According to r2SCAN+rVV10, monoclinic Sn2Zn2SbAs3 (C2) has a formation energy of -0.19 eV per atom.
At the r2SCAN+rVV10 level, monoclinic OsK2CsBr8 (P2/m) shows a formation energy of -1.11 eV per atom.
According to r2SCAN, Pb2HgS2Te (I-4m2) has a formation energy of -0.29 eV per atom.
At the rev-vdW-DF2 level, monoclinic BiScO3 (C2/m) (remark: doubtful: it includes the strain energy of another functional's geometry) shows a formation energy of -2.55 eV per atom.
According to r2SCAN, Sr2MgIn (P4/mmm) has a formation energy of -0.32 eV per atom.
According to HSE06, Mg2Sc2Pd (I4/mmm) has a formation energy of -0.45 eV per atom.
At the PBEsol level, tetragonal Al2Nb5W (P-4m2) shows a formation energy of -0.16 eV per atom.
According to r2SCAN+rVV10, triclinic Al4In4NiMgF30 (P-1) (spin polarization neglected) has a formation energy of -3.20 eV per atom.
According to r2SCAN+rVV10, rhombohedral LaCsTeS (R3m) has a formation energy of -1.95 eV per atom.
According to r2SCAN, monoclinic V3Bi2Cs3O12 (C2/c) has a formation energy of -2.25 eV per atom.
At the r2SCAN+rVV10 level, monoclinic TmPm2Tl3Se6 (C2/m) shows a formation energy of -1.59 eV per atom.
At the r2SCAN+rVV10 level, Ag3ScZrTe5 (C2/m) shows a formation energy of -0.66 eV per atom.